crystal; space group; case; functional; result
libethenite-type Zn2(PO4)(OH); -; -; r2SCAN shifted to the HSE06 gap; "direct absorption onset at α = 1 μm⁻¹ 5.95 eV; calculated absorption onset relative to the band gap 0.79 eV; direct absorption onset at α = 10 μm⁻¹ 7.28 eV; linear absorption coefficient (direct transitions, 589 nm) 0.00 per μm; limiting efficiency of a 0.5-micrometre-thick solar cell based on the direct absorption spectrum 0.0 %"
ordered Sn0.25Ge0.125Si0.625; P3m1; +1.6% biaxial strain in the (0001) plane; r²SCAN; softest optical mode frequency at q = 0 (negative if unstable) 50.04 1/cm